Bi4V2O11 (Cm), Ce on Bi's site, site 4b at 0 0.16 0, in the growth that favours it most by r2SCAN with HSE06 band edges (remark: The perfect crystal gains by a distortion that a defect or a carrier set off in another calculation, so it is probably unstable at 0 K, and these numbers are for the undistorted form) => formation energy at the VBM for charge state +1 -1.32 eV, formation energy at the VBM for charge state 0 0.73 eV, formation energy at the VBM for charge state -1 3.63 eV
magnesium pyrovanadate (P-1, no. 2), N substitutional on O (N_O), 2i site at (0.29, 0.58, 0.04), under the growth conditions most favorable for the defect by r2SCAN with HSE06 band edges (remark: further charges may be stable) => formation energy at the VBM for charge state +1 1.84 eV, formation energy at the VBM for charge state 0 4.25 eV, formation energy at the VBM for charge state -1 6.13 eV
wurtzite beryllium telluride, H interstitial (H_i), defect formation energy minimized over growth conditions by r2SCAN with HSE06 band edges => formation energy at the VBM for charge state +1 1.68 eV, formation energy at the VBM for charge state 0 2.70 eV, formation energy at the VBM for charge state -1 3.02 eV
Li4WO5 (P-1, no. 2), S substitutional on O (S_O), 2i site at (0.17, 0.81, 0.57), under the growth conditions most favorable for the defect by r2SCAN with HSE06 band edges (remark: further charges may be stable) => formation energy at the VBM for charge state +4 -6.44 eV, formation energy at the VBM for charge state +2 -1.63 eV, formation energy at the VBM for charge state 0 1.90 eV
Mg3ZnO4 (P-43m, no. 215), Al substitutional on Mg (Al_Mg), defect formation energy minimized over growth conditions by r2SCAN with HSE06 band edges (remark: further charges may be stable) => formation energy at the VBM for charge state +1 -3.32 eV, formation energy at the VBM for charge state 0 1.01 eV
wolframite-type indium vanadate, vanadium-site vacancy (v_V), defect formation energy minimized over growth conditions by r2SCAN with HSE06 band edges (remark: further charges may be stable) => formation energy at the VBM for charge state +3 4.29 eV, formation energy at the VBM for charge state +2 4.86 eV, formation energy at the VBM for charge state +1 6.02 eV, formation energy at the VBM for charge state 0 7.18 eV, formation energy at the VBM for charge state -1 8.67 eV, formation energy at the VBM for charge state -2 11.14 eV
Ca3Zn3Te2O12 (Ia-3d), Tm on Ca's site, in the growth that favours it most by r2SCAN with HSE06 band edges => formation energy at the VBM for charge state +1 -2.67 eV
Cd5TeS4 (I-4m2, no. 119), F substitutional on S (F_S), Wyckoff 4f, x = 0, y = 0.5, z = 0.05, most favourable chemical potentials for this defect by r2SCAN+rVV10 with HSE06 band edges (remark: further charges may be stable) => formation energy at the VBM for charge state +1 0.17 eV, formation energy at the VBM for charge state -1 2.81 eV
lithium hydride (Fm-3m, no. 225), Na substitutional on Li (Na_Li), defect formation energy minimized over growth conditions by r2SCAN with HSE06 band edges => formation energy at the VBM for charge state +2 -1.34 eV, formation energy at the VBM for charge state 0 0.58 eV
ilmenite-type zinc metatitanate, N substitutional on O (N_O), defect formation energy minimized over growth conditions by r2SCAN with HSE06 band edges (remark: further charges may be stable) => formation energy at the VBM for charge state +3 -2.14 eV, formation energy at the VBM for charge state +1 1.15 eV, formation energy at the VBM for charge state 0 2.74 eV, formation energy at the VBM for charge state -1 4.55 eV
α-Bi2O2(SeO3), N substitutional on O (N_O), position 8d, fractional coordinates 0.42, 0.15, 0.17, growth limit with the lowest E_form for this defect by r2SCAN+rVV10 with HSE06 band edges => formation energy at the VBM for charge state +1 3.23 eV, formation energy at the VBM for charge state 0 4.01 eV, formation energy at the VBM for charge state -1 5.08 eV
LiC2O2 (C2/m, no. 12), C-site vacancy (V_C), 4i site at (0.36, 0, 0.33), under the growth conditions most favorable for the defect by r2SCAN with HSE06 band edges (remark: further charges may be stable) => formation energy at the VBM for charge state +1 0.15 eV, formation energy at the VBM for charge state 0 0.92 eV, formation energy at the VBM for charge state -1 3.76 eV, formation energy at the VBM for charge state -2 7.56 eV
AlSiP3 (Pnma, no. 62), C substitutional on P (C_P), position 8d, fractional coordinates 0.11, 0.06, 0.61, growth limit with the lowest E_form for this defect by r2SCAN with HSE06 band edges => formation energy at the VBM for charge state 0 2.40 eV, formation energy at the VBM for charge state -1 2.42 eV
MgCd3Te4 (I-42m, no. 121), antisite Mg on the Cd sublattice (Mg_Cd), 2b position, fractional coordinates 0, 0, 0.5, optimal growth conditions for forming the defect by r2SCAN+rVV10 with HSE06 band edges => formation energy at the VBM for charge state 0 -0.01 eV
delafossite silver aluminum oxide (R-3m, no. 166), H interstitial (H_i), host decomposition products as atomic reservoirs by r2SCAN with HSE06 band edges => formation energy at the VBM for charge state +1 0.67 eV
AgCd2AlO4 (I-42m, no. 121), antisite Cd on the Al sublattice (Cd_Al), host decomposition products as atomic reservoirs by r2SCAN with HSE06 band edges => formation energy at the VBM for charge state 0 2.11 eV, formation energy at the VBM for charge state -1 3.19 eV
Te2Se (P6_3mc, no. 186), H interstitial (H_i), defect formation energy minimized over growth conditions by r2SCAN+rVV10 with HSE06 band edges (remark: further charges may be stable) => formation energy at the VBM for charge state +1 0.65 eV, formation energy at the VBM for charge state -1 2.21 eV
Ag2BeSnSe4 (I-4), Be on Sn's site, in the growth that favours it most by r2SCAN+rVV10 with HSE06 band edges (remark: further charges may be stable) => formation energy at the VBM for charge state -2 2.66 eV
spinel zinc indate, Sn substitutional on In (Sn_In), defect formation energy minimized over growth conditions by r2SCAN with HSE06 band edges (remark: Its formation energy is below zero at every Fermi level, so either the crystal takes up this defect in bulk, or a competing phase that would limit it isn't listed) => formation energy at the VBM for charge state +1 -3.12 eV, formation energy at the VBM for charge state 0 -0.20 eV
Zn2Sn2AsP3 (C2, no. 5), Sn-site vacancy (V_Sn), defect formation energy minimized over growth conditions by r2SCAN with HSE06 band edges (remark: further charges may be stable) => formation energy at the VBM for charge state -4 7.87 eV
β-lead monoxide, N substitutional on O (N_O), defect formation energy minimized over growth conditions by r2SCAN+rVV10 with HSE06 band edges => formation energy at the VBM for charge state +2 1.05 eV, formation energy at the VBM for charge state 0 3.11 eV, formation energy at the VBM for charge state -1 4.25 eV
BaHf2O5 (C2/m), K on Ba's site, site 2a at 0 0 0, in the growth that favours it most by r2SCAN with HSE06 band edges (remark: further charges may be stable) => formation energy at the VBM for charge state +1 0.82 eV, formation energy at the VBM for charge state -1 1.65 eV
2H-WTe2 (P63/mmc), Ta on W's site, in the growth that favours it most by r2SCAN+rVV10 with HSE06 band edges => formation energy at the VBM for charge state 0 0.45 eV, formation energy at the VBM for charge state -1 0.53 eV
MgMo3S4 (P-1), Mg vacancy, in the growth that favours it most by r2SCAN with HSE06 band edges (remark: further charges may be stable) => formation energy at the VBM for charge state -2 1.23 eV